Simulation summary

[r²SCAN] monoclinic SmTaO4 (samarium orthotantalate) (P2/c, No. 13): field gradient Vzz (Ta) = -28.9 ×10²¹ V/m², field gradient's asymmetry (Ta) = 0.24, quadrupole coupling size (Ta) = 2213 MHz, highest NQR line (Ta) = 471 MHz
[r²SCAN] tetragonal Au8Sc (I4/mmm, No. 139): field gradient Vzz (Sc) = -1.06 ×10²¹ V/m², field gradient's asymmetry (Sc) = 0.00, quadrupole coupling size (Sc) = 5.62 MHz, highest NQR line (Sc) = 1.21 MHz
[r²SCAN+rVV10] tetragonal Bi5InSr2 (I4/mmm, No. 139): field gradient Vzz (Sr) = -1.11 ×10²¹ V/m², field gradient's asymmetry (Sr) = 0.96, quadrupole coupling size (Sr) = 8.20 MHz, highest NQR line (Sr) = 1.26 MHz, field gradient Vzz (In) = 4.34 ×10²¹ V/m², field gradient's asymmetry (In) = 0.00
[r²SCAN] Na2Cr2US6 (C2/m): field gradient Vzz (Na) = -0.55 ×10²¹ V/m², field gradient's asymmetry (Na) = 0.28, quadrupole coupling size (Na) = 1.38 MHz, highest NQR line (Na) = 0.700 MHz, field gradient Vzz (Cr) = -0.66 ×10²¹ V/m², field gradient's asymmetry (Cr) = 0.02